First-principles data

According to r2SCAN shifted to the HSE06 gap, ThZr2F12 (C2/m, monoclinic) has a refractive index at long wavelengths of 1.56, an electronic permittivity of 2.44, a refractive index at 589 nm of 1.57, a birefringence at long wavelengths of 0.011, a birefringence at 589 nm of 0.011 and a Abbe number of 78.
At the r2SCAN+rVV10 shifted to the HSE06 gap level, MnYBaTe<sub>4</sub> (P2<sub>1</sub>/m) shows a refractive index at long wavelengths of 4.77, an electronic permittivity of 22.8, a refractive index at 589 nm of 2.99, a birefringence at long wavelengths of 4.289, a birefringence at 589 nm of 1.793 and an onset of direct absorption at 1 per μm of 0.59 eV.
According to r2SCAN+rVV10 shifted to the HSE06 gap, CsRbK2OCl2 (I4mm) has a refractive index at long wavelengths of 1.61, an electronic permittivity of 2.58, a refractive index at 589 nm of 1.65, a birefringence at long wavelengths of 0.087, a birefringence at 589 nm of 0.116 and an onset of direct absorption at 1 per μm of 2.67 eV.
According to r2SCAN+rVV10 shifted to the HSE06 gap, CaN<sub>2</sub>H<sub>6</sub>Br<sub>2</sub> (C2/m) has a refractive index at long wavelengths of 1.62, an electronic permittivity of 2.62, a refractive index at 589 nm of 1.64, a birefringence at long wavelengths of 0.070, a birefringence at 589 nm of 0.074 and a Abbe number of 41.
At the r2SCAN+rVV10 shifted to the HSE06 gap level, SnInICl<sub>2</sub> (P1) shows a refractive index at long wavelengths of 2.38, an electronic permittivity of 5.65, a refractive index at 589 nm of 2.61, a birefringence at long wavelengths of 0.202, a birefringence at 589 nm of 0.334 and a Abbe number of 6.5.
At the r2SCAN+rVV10 shifted to the HSE06 gap level, InK<sub>2</sub>AsCl<sub>6</sub> (R3) shows a refractive index at long wavelengths of 2.23, an electronic permittivity of 4.98, a refractive index at 589 nm of 2.64, a birefringence at long wavelengths of 0.018, a birefringence at 589 nm of 0.023 and an onset of direct absorption at 1 per μm of 1.66 eV.
At the r2SCAN shifted to the HSE06 gap level, Sr<sub>2</sub>CuO<sub>5</sub>C (I-42m) shows a refractive index at long wavelengths of 1.93, an electronic permittivity of 3.72, a refractive index at 589 nm of 2.02, a birefringence at long wavelengths of 0.270, a birefringence at 589 nm of 0.375 and a Abbe number of 12.
At the r2SCAN shifted to the HSE06 gap level, Al<sub>2</sub>PbSi<sub>2</sub>O<sub>8</sub> (C2/c) shows a refractive index at long wavelengths of 1.68, an electronic permittivity of 2.82, a refractive index at 589 nm of 1.70, a birefringence at long wavelengths of 0.018, a birefringence at 589 nm of 0.018 and a Abbe number of 45.
At the r2SCAN shifted to the HSE06 gap level, half-Heusler SnAuLu shows a refractive index at long wavelengths of 4.20, an electronic permittivity of 17.6, a refractive index at 589 nm of 5.60, an onset of direct absorption at 1 per μm of 1.37 eV, a calculated onset above band gap of 1.24 eV and an onset of direct absorption at 10 per μm of 1.62 eV.
At the r2SCAN+rVV10 shifted to the HSE06 gap level, RbCeZnS3 (Cmcm, orthorhombic) shows a refractive index at long wavelengths of 2.01, an electronic permittivity of 4.03, a refractive index at 589 nm of 2.06, a birefringence at long wavelengths of 0.105, a birefringence at 589 nm of 0.119 and a Abbe number of 28.
At the r2SCAN shifted to the HSE06 gap level, PuCr<sub>2</sub>Na<sub>2</sub>S<sub>6</sub> (C2/m) shows a refractive index at long wavelengths of 2.49, an electronic permittivity of 6.21, a refractive index at 589 nm of 2.79, a birefringence at long wavelengths of 0.353, a birefringence at 589 nm of 0.595 and an onset of direct absorption at 1 per μm of 2.20 eV.
At the r2SCAN shifted to the HSE06 gap level, Ba3H2As4O14 (C2/c) shows a refractive index at long wavelengths of 1.70, an electronic permittivity of 2.89, a refractive index at 589 nm of 1.72, a birefringence at long wavelengths of 0.033, a birefringence at 589 nm of 0.034 and a Abbe number of 54.
According to r2SCAN+rVV10 shifted to the HSE06 gap, UY<sub>2</sub>Rb<sub>2</sub>Te<sub>6</sub> (C2/m) has a refractive index at long wavelengths of 2.38, an electronic permittivity of 5.68, a refractive index at 589 nm of 2.62, a birefringence at long wavelengths of 0.228, a birefringence at 589 nm of 0.392 and an onset of direct absorption at 1 per μm of 2.50 eV.
According to r2SCAN+rVV10 shifted to the HSE06 gap, C<sub>13</sub>H<sub>14</sub>N<sub>2</sub>O<sub>5</sub>S (P-1) has a refractive index at long wavelengths of 1.83, an electronic permittivity of 3.35, a refractive index at 589 nm of 1.92, a birefringence at long wavelengths of 0.394, a birefringence at 589 nm of 0.516 and a Abbe number of 10.
At the r2SCAN+rVV10 shifted to the HSE06 gap level, TmGdCl<sub>6</sub> (C2) shows a refractive index at long wavelengths of 1.70, an electronic permittivity of 2.89, a refractive index at 589 nm of 1.72, a birefringence at long wavelengths of 0.030, a birefringence at 589 nm of 0.032 and a Abbe number of 47.
According to r2SCAN+U shifted to the HSE06 gap, WInMnO<sub>6</sub> (P4<sub>2</sub>nm) has a refractive index at long wavelengths of 2.29, an electronic permittivity of 5.24, a refractive index at 589 nm of 2.47, a birefringence at long wavelengths of 0.210, a birefringence at 589 nm of 0.303 and an onset of direct absorption at 1 per μm of 2.39 eV.
At the r2SCAN+rVV10 shifted to the HSE06 gap level, TlLaSe2 (R-3m) shows a refractive index at long wavelengths of 2.69, an electronic permittivity of 7.25, a refractive index at 589 nm of 2.96, a birefringence at long wavelengths of 0.007, a birefringence at 589 nm of 0.009 and an onset of direct absorption at 1 per μm of 2.76 eV.
At the r2SCAN shifted to the HSE06 gap level, KInGeO4 (P21/m) shows a refractive index at long wavelengths of 1.73, an electronic permittivity of 3.01, a refractive index at 589 nm of 1.76, a birefringence at long wavelengths of 0.079, a birefringence at 589 nm of 0.085 and a Abbe number of 32.
At the r2SCAN shifted to the HSE06 gap level, IrNa<sub>4</sub>O<sub>4</sub> (I4/m) shows a refractive index at long wavelengths of 2.00, an electronic permittivity of 3.98, a refractive index at 589 nm of 2.18, a birefringence at long wavelengths of 0.374, a birefringence at 589 nm of 0.519 and an onset of direct absorption at 1 per μm of 2.42 eV.
At the r2SCAN shifted to the HSE06 gap level, IrP<sub>3</sub>O<sub>9</sub> (P-1) shows a refractive index at long wavelengths of 1.65, an electronic permittivity of 2.72, a refractive index at 589 nm of 1.67, a birefringence at long wavelengths of 0.065, a birefringence at 589 nm of 0.073 and a Abbe number of 50.
According to r2SCAN shifted to the HSE06 gap, BeHgCsF<sub>6</sub> (C2) has a refractive index at long wavelengths of 1.64, an electronic permittivity of 2.70, a birefringence at long wavelengths of 0.127, a birefringence at 589 nm of 0.547 and an onset of direct absorption at 1 per μm of 2.06 eV.
According to r2SCAN+rVV10 shifted to the HSE06 gap, CsY10C4I18 (P-1) has a refractive index at long wavelengths of 2.43, an electronic permittivity of 5.90, a refractive index at 589 nm of 2.59 and a birefringence at long wavelengths of 0.167.
According to r2SCAN+rVV10 shifted to the HSE06 gap, RuRbH<sub>2</sub>Cl<sub>8</sub> (P-1) has a refractive index at long wavelengths of 2.16, an electronic permittivity of 4.66, a refractive index at 589 nm of 3.06, a birefringence at long wavelengths of 0.157, a birefringence at 589 nm of 1.129 and an onset of direct absorption at 1 per μm of 1.97 eV.
At the r2SCAN+U+rVV10 shifted to the HSE06 gap level, MoN2F4 (P-1) shows a refractive index at long wavelengths of 1.58, an electronic permittivity of 2.49, a refractive index at 589 nm of 1.63, a birefringence at long wavelengths of 0.257, a birefringence at 589 nm of 0.285 and an onset of direct absorption at 1 per μm of 2.34 eV.